DFT results

With rVV10, we obtain for palladium selenide (Pd₂Se₃) (space group R3̄m) a formation energy of -0.22 eV atom⁻¹.
Calculations on lanthanum scandium arsenide (La₃ScAs₄) (space group P6₃/mmc) with r²SCAN+rVV10 yield a formation energy of -1.62 eV atom⁻¹.
Calculations on SrAg₂GeSe₂S₂ (space group C2) with r2SCAN yield a formation energy of -0.83 eV atom⁻¹.
Calculations on cotunnite-type BaH₂ with MACE-MPA-0 (a learned potential that was trained on PBE), at its own relaxed structure and not DFT's yield a formation energy of -0.48 eV atom⁻¹. Experimentally, it has a formation enthalpy of -171.2 kJ/mol (298 K).
With r²SCAN+SOC, we obtain for TiIrRhCu (space group F-43m) a formation energy of -0.54 eV atom⁻¹.
Calculations on scandium niobium germanide (ScNbGe) (space group I4/mmm) with r2SCAN yield a formation energy of -0.71 eV atom⁻¹.
With PBEsol, we obtain for CaGeO2S (space group P4mm) a formation energy of -1.90 eV atom⁻¹.
With PET-OMat-S (machine-learned potential), we obtain for intermetallic MgZrRhZn (space group F4̄3m) a formation energy of -0.47 eV atom⁻¹.